According to r2SCAN+rVV10, InGaSeS (space group P3m1) has an electron density-of-states effective mass of 0.17 m₀, an electron effective density of states (Nc) at 300 K of 1.8e+18 cm^-3, an energy offset of the second conduction band from the first of 2.27 eV, a hole mass of 0.43 m₀, a valence-band density-of-states effective mass of 1.3 m₀ and a valence-band effective DOS at 300 K of 3.7e+19 cm^-3. At the r2SCAN+rVV10 level, a film of lanthanum yttrium oxide (100) on silver(110) (remark: an idealized interface; this method failed its lab check) shows a relaxed-ion interfacial 1/C of 1.3 m²/F and an additional equivalent oxide thickness (EOT) including ionic relaxation of 0.4 Å. According to DFT-r2SCAN, tetragonal MnAgZn (space group No. 129) has an electric field gradient V_zz at Mn of -0.56 ×10²¹ V/m², an electric field gradient asymmetry η at the manganese nucleus of 0.00, a Mn quadrupolar coupling magnitude of 4.45 MHz, a maximum manganese nuclear quadrupole resonance (NQR) frequency of 1.33 MHz, an electric field gradient V_zz at Ag of 0.41 ×10²¹ V/m² and an electric field gradient asymmetry η at the silver nucleus of 0.00. At the DFT-r2SCAN level, a dilute Si solute in 413 MAX phase AlTi4N3 (remark: it replaces Al; with a chemical potential of -0.69 eV for the replaced atom) shows a solution energy E_sol (elemental solute reference) of -0.61 eV. At the r2SCAN+U level, orthorhombic Ba2LaCu2CoO7 (space group No. 47) shows a hole effective mass along the b axis of 0.42 m₀ and a m_h* (∥ a) of 0.44 m₀. According to MACE-MPA-0 (machine-learned potential), monoclinic GaScInN3 (space group No. 10) has a compression modulus of 177 GPa. At the DFT-r2SCAN level, RbCuZrSe2S (space group Cmcm) shows an E_hull of 0.0 meV/atom, a cohesion energy of 4.45 eV per atom and a ρ of 4.90 g/cm3. At the DFT-r2SCAN level, orthorhombic RbEuZrF7 (space group No. 63) shows a fully spin-polarised energy range at the top of the valence band of 6.38 eV and an E_CBM(opposite spin) − E_CBM of 0.10 eV. According to r2SCAN+rVV10, BS (space group P63mc) has a density of states within about 0.2 eV of the Fermi energy of 0.311 states/eV per atom and a ΔE relative to R-3m of 948.4 meV/atom. According to r2SCAN+rVV10, the orthorhombic Cd3Zn2TeSe4 (100) surface (space group No. 44) (top layer Cd3Zn2TeSe4, then Cd3Zn2TeSe4) has a surface energy of 0.42 J m⁻². According to HISS, the hexagonal AlB2 (10-11) surface (space group No. 191) (d_slab = 6.1 Å) has a density of states within about 0.2 eV of the Fermi energy of 0.176 states/eV per atom. At the PET-OMAD-S (machine-learned potential) level, tetragonal NbTi2Ru3 (space group No. 123) (lattice parameters set to ZrTi2Ru3 values) shows a minimum optical phonon frequency ω_min at the Γ point (imaginary modes negative) of 98.11 cm⁻¹. At the DFT-r2SCAN level, monoclinic Ca4RhPd (space group No. 15) shows an ε_2 at 0.5 eV excluding the intraband (Drude) term of 58, an ε_2 at 0.75 eV excluding the intraband (Drude) term of 43, an ε_2 at 1 eV excluding the intraband (Drude) term of 31, an ε_2 at 1.25 eV excluding the intraband (Drude) term of 21, an ε_2 at 1.5 eV excluding the intraband (Drude) term of 17 and an ε_2 at 2 eV excluding the intraband (Drude) term of 10. According to r2SCAN+rVV10, rhombohedral BaSn7S8 (space group No. 146) has an average volume per atom of 27.0 Å3/atom. At the PET-OMat-S (machine-learned potential) level, Cd2Hg5S4Se3 (space group R3m) shows a compression modulus of 46 GPa. According to r2SCAN with HSE06 band edges, Ti on Nb's site in Li7NbO6 (space group R3) (remark: The perfect crystal gains by a distortion that a defect or a carrier set off in another calculation, so it is probably unstable at 0 K, and these numbers are for the undistorted form) has a (0/-) charge transition level above the VBM of 1.74 eV and a (0/-) charge transition level below the CBM of 3.62 eV.